First-principles data

## amorphous Fe59Co21P20
r2SCAN meta-GGA results
remark: a learned potential made the glass; this method failed its lab check
vibrational thermal conductivity at 300 K: 0.87 W/(m K)

## Fe-B-Co-P metallic glass (5 at.% B, 5 at.% Co and 5 at.% P, balance Fe)
r2SCAN meta-GGA results
remark: a learned potential made the glass; some cells are partly ordered; this method failed its lab check
vibrational thermal conductivity at 300 K: 0.96 W/(m K)

## Fe-P-B metallic glass (19 at.% P and 8 at.% B, balance Fe)
r2SCAN meta-GGA results
remark: a learned potential made the glass; this method failed its lab check
vibrational thermal conductivity at 300 K: 0.84 W/(m K)